Simulation summary

ZrAuCuZn (F-43m) by PBEsol -> lowest optical phonon frequency at Γ (imaginary shown as negative) 104.4 cm^-1
MnCo (Pmma), under biaxial strain of +1% in the (001) plane by PBEsol -> lowest optical phonon frequency at Γ (imaginary shown as negative) 156.8 cm^-1
In3GaSbAs3 (Amm2), +3.6% biaxial strain parallel to (100), zero out-of-plane strain by r2SCAN -> lowest optical phonon frequency at Γ (imaginary shown as negative) 47.39 cm^-1
LuIn2Ga2N5 (Imm2) by PBEsol -> lowest optical phonon frequency at Γ (imaginary shown as negative) 70.23 cm^-1
ZnS (zinc monosulfide) (P3m1), under biaxial strain of -2% in the (11-20) plane by PBEsol -> lowest optical phonon frequency at Γ (imaginary shown as negative) 26.51 cm^-1, mean clamped-ion dielectric constant 6.094, long-wavelength refractive index n∞ averaged over polarisation directions 2.469; vs experiment: unstrained ZnS (phase not stated): electronic permittivity = 5.07 (square of refractive index, labelled sodium D line); unstrained ZnS (β, F-43m): refractive index = 2.4
NaO3 (P21), -0.5% uniaxial strain along [001] by PET-OMat-S (machine-learned potential) -> lowest optical phonon frequency at Γ (imaginary shown as negative) 87.00 cm^-1
Zn2ScPd3 (P4/mmm) by BEEF-vdW -> lowest optical phonon frequency at Γ (imaginary shown as negative) 77.54 cm^-1
L12 TiPd3 (Pm-3m) by HSE06 -> lowest optical phonon frequency at Γ (imaginary shown as negative) 130.4 cm^-1